Simulation summary

ZnCd2Rb3F9 (P-3m1); HSE06; calculated smallest direct gap 5.91 eV; calculated band gap in the presence of spin-orbit coupling 5.51 eV
FeTlRb2O4 (I-4); r²SCAN+U; mean atoms-in-molecules (AIM) basin volume for Rb 24.9 Å3; mean atoms-in-molecules (AIM) basin volume for Tl 20.2 Å3; mean atoms-in-molecules (AIM) basin volume for Fe 10.1 Å3; mean atoms-in-molecules (AIM) basin volume for O 17.1 Å3
NbTaRb2O6 (Fm-3m); HSE06; calculated smallest direct gap 3.05 eV; calculated band gap in the presence of spin-orbit coupling 2.97 eV; calculated min. direct gap (incl. SOC) 2.97 eV
BiMg2O6P (Cmcm); GW (G0W0@r²SCAN); calculated electronic band gap 6.1 eV
SbOI (P4/nmm); mTASK; strong-absorption onset (α = 10 μm⁻¹) 3.185 eV; R at 589 nm 22.24 %; index of refraction at 589 nm 2.785; optical constant k at λ = 589 nm 0.000; index of refraction at 193 nm 1.729; optical constant k at λ = 193 nm 2.139
Fe2HfBa3O9 (P-3m1), neutral missing Ba atom (site 1 of 2), 30-atom host supercell; PBEsol+DMFT; largest lasting magnetic moment of any d shell in the paramagnetic regime 3.597 Bohr magnetons; largest instantaneous d-shell moment m_inst 3.782 Bohr magnetons
MgLa2Si2(110) slab (P4/mbm); r²SCAN; adsorption energy of intact CO2 (r²SCAN) -2.64 eV
rhombohedral LaAlO3 (R-3c), Ga substituting for Al, 1 in 8; LDA (remark: doubtful: it includes the strain energy of another functional's geometry); ΔE_sub 3.5 eV